First-principles data

LuGaSe<sub>2</sub> (R3m, #160) by r2SCAN → unit cell volume (hexagonal axes, 12 atoms) 311.9 Å³, volume per atom 25.99 Å³
Ga<sub>3</sub>Te<sub>2</sub>S (C2/m, #12) by PBE+D3(BJ) → unit cell volume 660.6 Å³, number of atoms in the cell 24
W<sub>2</sub>NbMo (P-1, #2) by r2SCAN → unit cell volume (8 atoms) 130.1 Å³, volume per atom 16.26 Å³
Ti<sub>2</sub>WC<sub>3</sub> (C2/m, #12) by r2SCAN → unit cell volume (24 atoms) 243.4 Å³
α-SbO<sub>2</sub> by PBE → unit cell volume (24 atoms) 327.1 Å³
stannite-type Cu₂ZnGeS₄ by r2SCAN+rVV10 → unit cell volume 292.8 Å³, number of formula units Z 2, volume per atom 18.30 Å³
LiBeN (P21/c) by r2SCAN → unit cell volume (Z = 4) 98.52 Å³, volume per atom 8.210 Å³
Te<sub>2</sub>P<sub>2</sub>S (C2/m, #12) by HSE06+D3(BJ) → unit cell volume (10 atoms) 213.6 Å³
Ti3Co3GeSi2 (P-6) by PET-OMat-S (machine-learned potential) → unit cell volume (Z = 1) 118.9 Å³
ScPb<sub>2</sub> (P2<sub>1</sub>/m, #11) by PBEsol → unit cell volume (Z = 2) 151.9 Å³
NaErPd<sub>6</sub>O<sub>8</sub> (Pm-3, #200) by r2SCAN → unit cell volume (Z = 1) 189.6 Å³, volume per atom 11.85 Å³
purple plague (AuAl<sub>2</sub>) by PET-OMat-S (machine-learned potential) → unit cell volume 221.5 Å³, number of atoms in the cell 12
HfNi<sub>2</sub>Si<sub>2</sub> (Fmmm, #69) by PBEsol → unit cell volume 264.5 Å³, number of formula units Z 4
Y<sub>3</sub>InN<sub>4</sub> (R-3m, #166) by AM05 → unit cell volume (hexagonal axes, Z = 3) 332.1 Å³
Rb2VO(P2O7) (Pnma) by r2SCAN+U → unit cell volume 857.5 Å³, number of atoms in the cell 52
zinc-blende InP (F-43m) by optB88-vdW → unit cell volume 211.0 Å³, number of atoms in the cell 8
ZrSnSe<sub>2</sub>S<sub>2</sub> (P-4, #81) by SevenNet-0 (machine-learned potential) → unit cell volume (Z = 2) 395.5 Å³
Ru<sub>3</sub>Sn<sub>2</sub>Si (Cmmm, #65) by r2SCAN+rVV10 → unit cell volume 180.8 Å³, number of formula units Z 2, volume per atom 15.07 Å³
NaMnSeS (Pmmn, #59) by r2SCAN → unit cell volume (8 atoms) 162.0 Å³, volume per atom 20.25 Å³
InGaS<sub>2</sub> (P-6m2, #187) by MACE-MPA-0+D3(BJ) (machine-learned potential) → unit cell volume 192.7 Å³, number of formula units Z 2, volume per atom 24.08 Å³
LiY<sub>2</sub>Al<sub>3</sub> (P6<sub>3</sub>/mmc, #194) by r2SCAN → unit cell volume 245.6 Å³, number of formula units Z 2
Rh2FeIn (P4/mmm) by r2SCAN → unit cell volume 59.80 Å³, number of atoms in the cell 4
Tl<sub>2</sub>Te<sub>2</sub>Se<sub>3</sub> (C2/m, #12) by r2SCAN+rVV10 → unit cell volume 432.6 Å³, number of formula units Z 2, volume per atom 30.90 Å³
HfSiC<sub>2</sub> (R3m, #160) by r2SCAN → unit cell volume (hexagonal axes) 157.2 Å³, number of atoms in the cell 12
Sc<sub>23</sub>RhTe<sub>12</sub>S<sub>24</sub> (Pmm2, #25) by HSEsol → unit cell volume (60 atoms) 1448 Å³, volume per atom 24.13 Å³
NaIBr<sub>4</sub> (C2/c, #15) by r2SCAN+rVV10 → unit cell volume (Z = 4) 820.6 Å³
TlPd<sub>2</sub>TiO<sub>5</sub> (P-3m1, #164) by r2SCAN → unit cell volume 589.0 Å³, number of formula units Z 4
AgBr3 (R-3m) by PBEsol → unit cell volume (hexagonal axes) 361.3 Å³, number of formula units Z 3
ordered Sn<sub>0.5</sub>Si<sub>0.5</sub>S<sub>2</sub> (P-4m2, #115) by r2SCAN+rVV10 → unit cell volume (6 atoms) 139.7 Å³
Mg<sub>2</sub>CuInS<sub>4</sub> (I-42m, #121) by vdW-DF → unit cell volume 381.4 Å³, number of atoms in the cell 16, volume per atom 23.83 Å³
CrTi<sub>2</sub>O<sub>5</sub> (Cmcm, #63) by r2SCAN+U → unit cell volume 375.0 Å³, number of formula units Z 4
spinel CdGa<sub>2</sub>O<sub>4</sub> (Fd-3m, #227) by r2SCAN+rVV10 → unit cell volume (56 atoms) 633.9 Å³